Computed values

Formula  Symmetry  Case  Method  Remark  Result  lab value
Fd-3m HfW2(100) on P4/nmm WO3(001)  -  -  r²SCAN+rVV10 with HSE06 band edges  this method failed a lab check: a barrier's change between two metals on one substrate  electron barrier -0.95 eV; hole barrier 2.61 eV  -
amorphous O-Si-Ca-Mg (20 at.% Si, 10 at.% Ca and 10 at.% Mg, balance O)  -  point defect Ti_{Mg}  hybrid DFT (HSE06)  this method failed its lab check; a learned potential made the glass; HSE06 spreads holes too much in silica  standard deviation over sites of the transition level above valence band (+2/+1) 0.11 eV; standard deviation over sites of the transition level above valence band (+1/0) 0.37 eV; standard deviation over sites of the transition level above valence band (0/-1) 0.58 eV  -
Bi2SeSI2  Pm  -  r²SCAN+rVV10  -  band centre from the valence band top (filled shells, S 3p) -2.04 eV; electrons per atom (filled shells, I 5p) 5.3; band centre from the valence band top (filled shells, I 5p) -1.72 eV  -
AcOAt  P4/nmm  -  r²SCAN+rVV10  -  electron density of states mass 0.30 m_e; effective density of conduction states at 300 K 4.2e+18 per cm³; distance to the next conduction band 0.03 eV; hole mass 0.87 m_e; hole density of states mass 2.5 m_e; effective density of valence states at 300 K 9.6e+19 per cm³  -
B6O  R-3m  -  DFT (r2SCAN)  -  energy above hull 0.0 meV/atom; cohesive energy 6.47 eV/atom; density 2.62 g/cm³  density = 2.64 g/cm³ (B4C type, powder)
Li4RaB2N4  C2/c  -  r²SCAN shifted to the HSE06 gap  -  refractive index at 589 nm (at 26° from c) 1.96; refractive index at 589 nm (along b) 2.10; refractive index at 589 nm (at 10° from a) 2.12  -
Li2YScS4  P2/m  -  DFT (r2SCAN)  -  energy above hull 13 meV/atom; cohesive energy 4.95 eV/atom; density 2.99 g/cm³  -
Li2SiF6  P321  -  DFT (r2SCAN)  -  bulk modulus 53 GPa  -
Li6OsN4  P42/nmc  -  DFT (r2SCAN)  -  mean Bader charge (Li) 0.87 e; mean Bader charge (Os) 1.58 e; mean Bader charge (N) -1.69 e  -
Pt3Al  Pm-3m  -  hybrid DFT (HSE06)  -  lowest optical phonon at the zone centre (negative if imaginary) 105.8 cm⁻¹  -
BiTa2O6F  Imma  CB electrons  HSE06+SOC  -  highest power factor over relaxation time (with a coefficient of at least 100 microvolt per K, 300 K) 3.4 ×10¹⁰ W/(m K² s)  -
YSc2SnN  P4/mmm  -  DFT (r2SCAN)  -  nearest neighbours (Sc–N) 2.24 Å; nearest neighbours (Y–N) 2.38 Å; nearest neighbours (Y–Sn) 3.17 Å  -
TaMn4Zn  F-43m  point defect Mn_{Zn} (q = 0), pure-element reservoirs, 24-atom supercell  DFT (LDA)  doubtful: it includes the strain energy of another functional's geometry  defect formation energy 0.24 eV  -
CaCu3Ga2Ru2O12  C2/m  -  DFT (r2SCAN)  -  net moment 0.15 μB per atom  -
PdSnS4  C2/m  -  r²SCAN+D3(BJ)  -  lowest optical phonon at the zone centre (negative if imaginary) 111.6 cm⁻¹  -
MgPd2Zn2  P4/mbm  -  DFT (r2SCAN)  -  permittivity at 633 nm (ε1) -7.7; permittivity at 633 nm (ε2) 8.9  -
MgVSiO5  P1  -  r²SCAN+U and HSE06  signs depend on the cell's orientation  piezoelectric stress coefficient (e11) -0.37 C/m²; piezoelectric stress coefficient (e12) 0.22 C/m²; piezoelectric stress coefficient (e13) -0.66 C/m²; piezoelectric stress coefficient (e14) 0.35 C/m²; piezoelectric stress coefficient (e15) 0.05 C/m²; piezoelectric stress coefficient (e16) 0.29 C/m²  -
B20 PtAl  -  -  PBEsol+SOC  -  plasma energy 2.5 eV; root mean square Fermi speed 0.45 ×10⁶ m/s; states of both spins at Fermi level 0.17 per eV per atom; electron phonon coupling lambda 0.17; transport electron phonon coupling 0.18; phonon energy below which half of the transport coupling lies 12 meV  -
Nb3W4Mo  P4/mmm  -  vdW-DF-C09  -  computed band gap 0.00 eV  -
Co3Ir7  C2/m  -  DFT (r2SCAN)  -  net moment 0.00 μB per atom  -
amorphous Al91Zr9 oxynitride with 41% N  -  -  r²SCAN+rVV10  a learned potential made the glass  mean Born charge (Al) 2.71 e; mean Born charge (N) -2.42 e; mean Born charge (O) -2.10 e; mean Born charge (Zr) 4.41 e  -
Ti3Mo3Ge2Si  P-62m  -  r²SCAN+SOC  -  volume 15.4 Å³ per atom  -
Fm-3m ZrO2(111) on P63/mmc MoS2(0001)  -  -  r²SCAN+rVV10 with HSE06 band edges  -  valence offset (film less substrate) -2.04 eV; conduction offset (film less substrate) 1.51 eV  -
Y3TaO7  P-1  -  r²SCAN shifted to the HSE06 gap  -  refractive index at 589 nm (at 38° from c) 2.00; refractive index at 589 nm (at 48° from a) 2.01; refractive index at 589 nm (at 30° from b) 2.05  -
MgI2(0001) on WS2(0001), lattice match 2  -  -  r²SCAN+rVV10 with HSE06 band edges  -  valence offset (film less substrate) -1.28 eV; conduction offset (film less substrate) 1.35 eV  -
CsPdBr3  C2/m  (010) surface, 5.4 Å film  DFT (PBEsol)  -  computed smallest direct gap 1.669 eV  -
Hf3AlCN  P-3m1  -  DFT (r2SCAN)  -  wavelength (dip in reflectance) 440 nm; reflectance (dip in reflectance) 44 %  -
Li3Mn2Cl7  Cmc21  -  r²SCAN+U  -  energy above hull 36 meV/atom; density 2.58 g/cm³  -
Ca10Ge16B6O51  Pba2  -  DFT (r2SCAN)  -  cohesive energy 5.62 eV per atom  -
VBr3F6  P-1  -  r²SCAN+rVV10  -  energy of formation -1.91 eV per atom  -
Sr2Rh4NiBi3  P-4m2  keeping the Sr2Rh4NiSb3 lattice  DFT (r2SCAN)  -  density of states within about 0.2 eV of the Fermi level 0.620 states/eV per atom; spin polarisation near the Fermi level -12.44 %; largest spin moment on one atom 0.743 μB  -
KAu2P  I-42d  -  hybrid DFT (HSE06)  doubtful  volume 31.7 Å³ per atom  -